Calculated properties

| crystal | symmetry | case | theory | remark | result |
|---|---|---|---|---|---|
| Mg₃Ni₂Al | Fd3̄m, no. 227 | - | r2SCAN | - | Vzz(Mg) -1.39 ×10²¹ V/m²; EFG asymmetry parameter η at the Mg site 0.58; absolute value of eQV_zz/h at the magnesium nucleus 6.68 MHz; Mg NQR frequency ν_NQR (highest line) 1.90 MHz; Vzz(Ni) -2.53 ×10²¹ V/m²; EFG asymmetry parameter η at the Ni site 0.00 |
| Pnma LaLuO3(100) on Im-3m Ta(110) | - | - | r2SCAN+rVV10 | this method missed its lab check | bulk static εzz of the film material (z along the film normal) 25.0; high-frequency relative permittivity ε∞ of the film's bulk crystal along the interface normal 4.44 |
| Bi₂WO₆ | C2/m, no. 12 | - | r2SCAN | - | computed direct gap Eg^dir 2.64 eV; computed electronic band gap Eg with SOC included 2.30 eV |
| MgTi₂Ga₂ | P4/mbm, no. 127 | - | r2SCAN | - | absolute value of eQV_zz/h at the titanium nucleus 27.2 MHz; Ti NQR frequency ν_NQR (highest line) 5.82 MHz; Vzz(Ga) 0.29 ×10²¹ V/m²; EFG asymmetry parameter η at the Ga site 0.58; absolute value of eQV_zz/h at the gallium nucleus 1.22 MHz; Ga NQR frequency ν_NQR (highest line) 0.641 MHz |
| MnPd | P4/mmm, no. 123 | at 12 GPa | r2SCAN | not the ground state; doubtful: it relaxed to a cell whose proportions differ from the given one's by over 8% | magnetic moment per atom 2.3 μB per atom |
| Ti₄SiN₂S | P6̄m2, no. 187 | - | r2SCAN | - | spectral extent of optical hyperbolicity 0.00 eV; mean imaginary dielectric constant ε₂ due to interband transitions at wavelengths of 800 to 2500 nm 37 |
| K₂CuCoH₆ | - | film with its surfaces parallel to the (112̄0) planes, about 11 Å thick (on the ordered crystal's own axes), with Br for the outermost H | PBEsol | - | ionization potential (IP) 5.4 eV |
| half-Heusler TiCoSb | F-43m | +1.6% biaxial strain in the (001) plane | PBE0 | - | computed band gap 2.1 eV |